Task: estimate the HSE result for ScSbO4 in P2/c, no. 13.
Answer: magnetic moment per formula unit 0.00 μB

Task: estimate the GGA-PBE result for CsCl in Cmmm, no. 65.
Answer: magnetic moment per formula unit 0.00 μB

Q: What does HSE give for BaAl4Sb2O12 in I4/m, no. 87?
A: The magnetic moment per formula unit is 0.00 μB.

Q: What does r²SCAN give for EuPt4Ag in F-43m, no. 216?
A: The magnetic moment per formula unit is 6.83 μB.